Computed values

compound	symmetry	case	method	adsorption energy of whole H2O in r2SCAN [eV]
Ti3InN2	P6_3/mmc	(10-10) surface plane	r2SCAN	-0.79
Dy2Cu2Sn	P4/mbm	(201) surface	r2SCAN	-0.98